composition, source, Sommerfeld coefficient [mJ/(mol K²)]
Ag, measured, 0.65
Os, measured, 2.26
CeAl2 (low-temperature value in the magnetically ordered state), measured, 135
V, measured, 9.2